{"compound": "Ce2N2Se", "space_group": "P-3m1", "system": "neutral cerium vacancy (V(Ce)), Ce-rich growth conditions", "method": "r²SCAN", "total magnetic moment change ΔM [μB]": 0.0}
{"compound": "3C-SiC", "system": "neutral carbon vacancy (V(C)), C-rich growth conditions", "method": "r²SCAN", "total magnetic moment change ΔM [μB]": 0.0}